DFT results

formula, symmetry, case, theory, remark, result
YSi2, P6/mmm, "(10-11) surface, 15.7 Å film", r2SCAN+SOC, -, DOS within ~0.2 eV of E_F 0.496 states/eV per atom
Au1 Hf4 N2 S1, "P-6m2, no. 187", -, HISS, -, DOS within ~0.2 eV of E_F 0.225 states/eV per atom
Al1 Cu1, "Cmcm, no. 63", on the lattice of SnCu, TPSS, -, DOS within ~0.2 eV of E_F 0.438 states/eV per atom; average band velocity magnitude at E_F 9.959 10⁵ m/s
Co2 La2 O3 S2, "I4/mmm, no. 139", -, DFT (r2SCAN), not the ground state, DOS within ~0.2 eV of E_F 0.214 states/eV per atom; spin polarisation near the Fermi level -99.17 %; largest atomic spin magnetic moment 2.504 Bohr magnetons
Ce2 Cl5 O2, "Cmmm, no. 65", -0.75% biaxial strain in the (010) plane, r2SCAN+D3(BJ)-ATM, doubtful, DOS within ~0.2 eV of E_F 0.703 states/eV per atom
L12 Pt3Ge, Pm-3m, -, rVV10, -, DOS within ~0.2 eV of E_F 0.421 states/eV per atom; average band velocity magnitude at E_F 3.064 10⁵ m/s; Voigt–Reuss–Hill shear modulus 41.13 GPa; Young's modulus E in the Hill approximation 114.9 GPa; second-order elastic constant C11 227.7 GPa; second-order elastic constant C12 163.4 GPa
Hf7Mn2, C2/m, -, DFT-PBEsol, -, DOS within ~0.2 eV of E_F 0.777 states/eV per atom
hexagonal NbB2, -, -, SCAN, -, DOS within ~0.2 eV of E_F 0.337 states/eV per atom; average band velocity magnitude at E_F 8.439 10⁵ m/s
Al5Sn, Cmmm, -, DFT-PBEsol, -, DOS within ~0.2 eV of E_F 0.425 states/eV per atom; direction-averaged Drude plasma frequency 11.44 eV; orientationally averaged ρλ figure of merit 5.597 10⁻¹⁶ Ω m²
Ag1 Cu5 Ru2, "P3m1, no. 156", +1.5% uniaxial strain along [0001], LAK, -, DOS within ~0.2 eV of E_F 0.732 states/eV per atom; ΔE vs. the undeformed cell 1.380 meV per atom; uniaxial stress (tension positive) 2.700 GPa
Cu1 Mg3 Zn2, "Amm2, no. 38", -, DFT-PBEsol, -, DOS within ~0.2 eV of E_F 0.314 states/eV per atom
Ga1 Sn1 Ti4, "C2/m, no. 12", -, WC, -, DOS within ~0.2 eV of E_F 0.721 states/eV per atom